Simulation summary

Crystal	Symmetry	Method	Result
TiC	P63mc	DFT-r2SCAN	unit-cell volume (Z = 4) 95.18 Å³
C10F8	P21/c	HSE06+D3	unit cell volume 447.5 Å³; number of formula units Z 2; volume per atom 12.43 Å³